According to DFT (r2SCAN), La$_3$MgAl (space group Cmcm) has an energy above the ground-state hull of 36 meV per atom, a cohesion energy of 3.63 eV atom⁻¹, a density of states at the Fermi level of 0.68 per eV per atom, a bare Sommerfeld coefficient of 8.05 mJ/(mol K²) and a theoretical density of 4.98 g/cm3.

According to PBEsol+DMFT, MoPdCo$_2$Ge$_2$ (space group P4mm) has a Sommerfeld parameter γ of 13.914 mJ/(mol K²).

According to PBEsol+DMFT, Y$_3$Ru$_4$Sb (space group C2/m) has a Sommerfeld parameter γ of 11.072 mJ/(mol K²).

According to DFT (r2SCAN), Y$_3$Ni$_2$AuIn$_3$ (space group P-62m) has an energy above the ground-state hull of 38 meV per atom, a cohesion energy of 4.20 eV atom⁻¹, a density of states at the Fermi level of 0.57 per eV per atom, a bare Sommerfeld coefficient of 11.97 mJ/(mol K²), a theoretical density of 8.10 g/cm3 and a ΔH$_f$ (incl. SOC) of -0.626 eV atom⁻¹.

At the PBEsol+DMFT level, Zr$_2$PdP$_3$ (space group P-4m2) shows a Sommerfeld parameter γ of 4.566 mJ/(mol K²).

According to DFT (r2SCAN), purple plague (AuAl2) (space group Fm-3m) has a C$_V$ at 50 K of 16.8 J/(mol K), a C$_V$ at 100 K of 39.3 J/(mol K), a C$_V$ at 200 K of 61.5 J/(mol K), a C$_V$ at 298 K of 68.4 J/(mol K), a C$_V$ at 600 K of 73.2 J/(mol K) and a C$_V$ at 1000 K of 74.1 J/(mol K).

According to PBEsol+DMFT, CaNi$_3$Si$_2$ (space group P6/mmm) has a Sommerfeld parameter γ of 8.892 mJ/(mol K²).

At the DFT (r2SCAN) level, Ti2GaB2 (space group Cmmm) shows an energy above the ground-state hull of 69 meV per atom, a cohesion energy of 5.73 eV atom⁻¹, a density of states at the Fermi level of 0.32 per eV per atom, a bare Sommerfeld coefficient of 3.80 mJ/(mol K²) and a theoretical density of 5.56 g/cm3.

At the DFT (r2SCAN) level, NbNiB (space group Cmcm) shows an energy above the ground-state hull of 27 meV per atom, a cohesion energy of 6.35 eV atom⁻¹, a density of states at the Fermi level of 0.41 per eV per atom, a bare Sommerfeld coefficient of 2.91 mJ/(mol K²) and a theoretical density of 8.11 g/cm3.

At the DFT (r2SCAN) level, Ba$_3$ZrRu$_2$O$_9$ (space group P6$_3$/mmc) shows an energy above the ground-state hull of 6 meV per atom, a cohesion energy of 5.90 eV atom⁻¹, a density of states at the Fermi level of 0.28 per eV per atom, a bare Sommerfeld coefficient of 10.1 mJ/(mol K²) and a theoretical density of 6.77 g/cm3.

At the PBEsol+DMFT level, CrIn$_4$ (space group Im-3m) shows a Sommerfeld parameter γ of 2.675 mJ/(mol K²).

At the r2SCAN+rVV10 level, melt-quenched amorphous Si$_{22.6}$K$_{12.6}$B$_{3.3}$Na$_{3.3}$O$_{58.2}$ (remark: a learned potential made the glass) shows a vibrational entropy at 300 K of 2.32 k_B per atom and a zero-point energy per atom of 89.6 meV per atom.

At the DFT (r2SCAN) level, Nb$_2$TiMo (space group F-43m) shows a coefficient of linear expansion at 300 K averaged over the three principal axes of 8.004 10⁻⁶/K, an average Grüneisen parameter at 300 K of 1.774, a molar heat capacity at constant pressure and 300 K of 100.00 J/(mol K) and a third-law entropy at 298.15 K of 140.20 J/(mol K).

At the DFT (r2SCAN) level, CrGe (space group P2$_1$3) shows a volume V at T = 300 K of 15.00 A^3/atom, a ρ(300 K) of 6.90 g/cm3, a static bulk modulus B$_0$ of 75 GPa, a 0 K bulk modulus of 72 GPa, a 300 K bulk modulus of 69 GPa and a C$_p$(300 K) of 49.2 J/(mol K).

At the PBEsol+DMFT level, ScNbMnFe (space group P4$_2$/mmc) (under biaxial strain of +1.5% in the (001) plane) shows a Sommerfeld parameter γ of 19.420 mJ/(mol K²).

According to DFT (r2SCAN), Mn$_3$Rh$_4$Ge (space group I4/mmm) has an energy above the ground-state hull of 3 meV per atom, a cohesion energy of 4.96 eV atom⁻¹, a density of states at the Fermi level of 0.52 per eV per atom, a bare Sommerfeld coefficient of 9.76 mJ/(mol K²) and a theoretical density of 9.73 g/cm3.

At the DFT (r2SCAN) level, Ca$_3$Pt$_2$Ag (space group P4/mmm) shows an energy above the ground-state hull of 35 meV per atom, a cohesion energy of 4.16 eV atom⁻¹, a density of states at the Fermi level of 0.27 per eV per atom, a bare Sommerfeld coefficient of 3.90 mJ/(mol K²), a theoretical density of 7.71 g/cm3 and a ΔH$_f$ (incl. SOC) of -0.701 eV atom⁻¹.

According to DFT (r2SCAN), Ba$_2$Sr$_2$Zn$_3$ (space group R-3m) has an energy above the ground-state hull of 61 meV per atom, a cohesion energy of 1.84 eV atom⁻¹, a density of states at the Fermi level of 0.90 per eV per atom, a bare Sommerfeld coefficient of 14.91 mJ/(mol K²) and a theoretical density of 4.25 g/cm3.

At the DFT (r2SCAN) level, CaAu$_6$Ga$_3$ (space group P1) shows an energy above the ground-state hull of 83 meV per atom, a cohesion energy of 3.43 eV atom⁻¹, a density of states at the Fermi level of 0.30 per eV per atom, a bare Sommerfeld coefficient of 7.1 mJ/(mol K²), a theoretical density of 11.74 g/cm3 and a ΔH$_f$ (incl. SOC) of -0.323 eV atom⁻¹.

At the DFT (r2SCAN) level, Cu$_2$Zn$_8$Ga (space group C2/m) shows an energy above the ground-state hull of 121 meV per atom, a cohesion energy of 1.98 eV atom⁻¹, a density of states at the Fermi level of 0.19 per eV per atom, a bare Sommerfeld coefficient of 5.1 mJ/(mol K²) and a theoretical density of 7.40 g/cm3.

At the PET-OMAD-S (machine-learned potential) level, Rh (space group Fm-3m) shows a coefficient of linear expansion at 300 K averaged over the three principal axes of 8.266 10⁻⁶/K, an average Grüneisen parameter at 300 K of 2.366, a molar heat capacity at constant pressure and 300 K of 23.80 J/(mol K) and a third-law entropy at 298.15 K of 29.80 J/(mol K). In experiments on Rh (Fm-3m), the linear thermal expansion coefficient is 8.5 10⁻⁶/K (fcc (A1), 273 to 373 K), the Grüneisen parameter is 2.32 (298 K, thermal expansion), the heat capacity is 25 J/(mol K) and the standard entropy is 31.5 J/(mol K) (298 K).

At the DFT (r2SCAN) level, SrLa$_3$V$_4$O$_{16}$ (space group P-4m2) shows a C$_V$ at 50 K of 94 J/(mol K), a C$_V$ at 100 K of 233 J/(mol K), a C$_V$ at 200 K of 384 J/(mol K), a C$_V$ at 298 K of 461 J/(mol K), a C$_V$ at 600 K of 552 J/(mol K) and a C$_V$ at 1000 K of 581 J/(mol K).

At the DFT (r2SCAN) level, Rh5B2 (space group C2/c) shows an energy above the ground-state hull of 36 meV per atom, a cohesion energy of 5.89 eV atom⁻¹, a density of states at the Fermi level of 0.98 per eV per atom, a bare Sommerfeld coefficient of 16.10 mJ/(mol K²) and a theoretical density of 10.91 g/cm3.

According to DFT (r2SCAN), Cu7Ag (space group Fm-3m) has a specific heat c at T = 300 K of 0.357 J/g·K and an electronic specific heat C$_{el}$ of 1.6 J/(mol K).

According to DFT (r2SCAN), NbVNi$_2$ (space group P4/mmm) has an energy above the ground-state hull of 105 meV per atom, a cohesion energy of 5.22 eV atom⁻¹, a density of states at the Fermi level of 0.83 per eV per atom, a bare Sommerfeld coefficient of 7.84 mJ/(mol K²) and a theoretical density of 8.40 g/cm3.

At the DFT (r2SCAN) level, Ca$_4$Cu$_3$Al (space group Pmm2) shows an energy above the ground-state hull of 55 meV per atom, a cohesion energy of 3.07 eV atom⁻¹, a density of states at the Fermi level of 0.62 per eV per atom, a bare Sommerfeld coefficient of 11.60 mJ/(mol K²) and a theoretical density of 3.15 g/cm3.

According to PET-MAD, harmonic, on a structure that the potential relaxed and DFT didn't, MoNi$_2$Si$_2$ (space group P2$_1$/c) has an ω$_{upper}$/ω$_{lower}$ of the lowest phonon gap (MLIP, 1 if none) of 1.12, a ZPE (MLIP) of 46.5 meV per atom and a MLIP vibrational entropy S$_{vib}$ at 298 K of 122.5 J/(mol K).

At the DFT (r2SCAN) level, YMg5 (space group P-62m) shows an energy above the ground-state hull of 49 meV per atom, a cohesion energy of 2.13 eV atom⁻¹, a density of states at the Fermi level of 0.50 per eV per atom, a bare Sommerfeld coefficient of 7.08 mJ/(mol K²) and a theoretical density of 2.38 g/cm3.

According to DFT (r2SCAN), amorphous iron-cobalt-boron (70 at.% Fe, 5 at.% Co and 25 at.% B) (remark: a learned potential made the glass) has a vibrational entropy at 300 K of 2.86 k_B per atom and a zero-point energy per atom of 52.3 meV per atom.

According to DFT (r2SCAN), Sr$_4$RuO$_6$ (space group R-3c) has a phonon contribution to the entropy (T = 50 K) of 18 J/(mol K), a phonon contribution to the entropy (T = 100 K) of 70 J/(mol K), a phonon contribution to the entropy (T = 200 K) of 178 J/(mol K), a phonon contribution to the entropy (T = 298 K) of 264 J/(mol K), a phonon contribution to the entropy (T = 600 K) of 439 J/(mol K) and a phonon contribution to the entropy (T = 1000 K) of 575 J/(mol K).

According to DFT (r2SCAN), Sr2RhPdAl6 (space group R-3m) has an energy above the ground-state hull of 60 meV per atom, a cohesion energy of 4.04 eV atom⁻¹, a density of states at the Fermi level of 0.40 per eV per atom, a bare Sommerfeld coefficient of 9.5 mJ/(mol K²) and a theoretical density of 4.21 g/cm3.

At the DFT (r2SCAN) level, YPd$_6$Sb (space group P4/mmm) shows an energy above the ground-state hull of 46 meV per atom, a cohesion energy of 4.52 eV atom⁻¹, a density of states at the Fermi level of 0.41 per eV per atom, a bare Sommerfeld coefficient of 7.76 mJ/(mol K²), a theoretical density of 10.58 g/cm3 and a ΔH$_f$ (incl. SOC) of -0.602 eV atom⁻¹.